Simulation summary

Q: What does DFT-r2SCAN give for PuAuRb₂O₆ (No. 139)?
A: The in-plane (ab) hole effective mass is 0.78 m₀.

Q: What does DFT-r2SCAN give for Al₃NaCs₂F₁₂ (No. 166)?
A: The in-plane (ab) hole effective mass is 17 m₀ and the mh* along c is 14 m₀.

Task: estimate the DFT-r2SCAN result for Na3PaF8 (I4/mmm).
Answer: in-plane (ab) hole effective mass 3.0 m₀ and mh* along c 9.3 m₀

Task: estimate the DFT-r2SCAN result for BeTl₃F₅ (No. 140).
Answer: in-plane (ab) hole effective mass 1.0 m₀ and mh* along c 8.2 m₀

Q: What does DFT-r2SCAN give for BeO₂H₂ (No. 92)?
A: The in-plane (ab) hole effective mass is 14 m₀ and the mh* along c is 3.5 m₀.

Task: estimate the r2SCAN+rVV10 result for C₁₉H₁₃BrOS (No. 2).
Answer: hole effective mass at 16° from [10−1] 8.0 m₀, hole eff. mass (19° from bc-plane normal) 15 m₀ and hole effective mass mh* at 19° from [010] 18 m₀

Task: estimate the r2SCAN+rVV10 result for KInCl2 (P4/mmm).
Answer: in-plane (ab) hole effective mass 0.33 m₀ and mh* along c 0.32 m₀

Q: What does r2SCAN+U give for Mn₂FeP₃O₁₂ (No. 15)?
A: The hole effective mass at 10 degrees from the crystallographic c direction is 1.3 m₀, the hole eff. mass (10° from bc-plane normal) is 3.8 m₀ and the b-axis hole mass mh,b is 6.3 m₀.

Q: What does r2SCAN+U give for WFe₂Li₄TeO₁₂ (No. 1)?
A: The hole effective mass at 6° from [1−10] is 1.3 m₀, the hole effective mass at 5° from [110] is 10 m₀ and the hole mass 4° off the ab-plane normal is 37 m₀.

Task: estimate the DFT-r2SCAN result for ReK₂N₃ (No. 63).
Answer: b-axis hole mass mh,b 6.5 m₀ and mh* along c 6.5 m₀

Q: What does DFT-r2SCAN give for Sc₂Sr₃O₅Se (No. 123)?
A: The in-plane (ab) hole effective mass is 0.72 m₀.

Task: estimate the r2SCAN+rVV10 result for CaMgIn2Cl6 (R-3).
Answer: in-plane (ab) hole effective mass 2.4 m₀ and mh* along c 1.1 m₀

Q: What does DFT-r2SCAN give for CrAg₂BaS₄ (No. 121)?
A: The in-plane (ab) hole effective mass is 0.61 m₀ and the mh* along c is 2.1 m₀.

Q: What does r2SCAN+rVV10 give for TlKRb₂I₄ (No. 10)?
A: The hole mass 6° off the ab-plane normal is 2.7 m₀, the b-axis hole mass mh,b is 3.9 m₀ and the m* of holes at 6° from the a-axis is 6.4 m₀.

Q: What does r2SCAN+rVV10 give for C16H6F4N4 (P21/c)?
A: The hole effective mass at 15° from [101] is 2.5 m₀, the b-axis hole mass mh,b is 8.0 m₀ and the hole effective mass at 14° from [10−1] is 10 m₀.

Task: estimate the r2SCAN+rVV10 result for Mg2GeSe4 (I-42m).
Answer: in-plane (ab) hole effective mass 1.7 m₀ and mh* along c 3.0 m₀